Calculated properties

SrCeTcN$_{4}$ (P2$_{1}$/m); r2SCAN; effective mass of electrons: 2.00 m0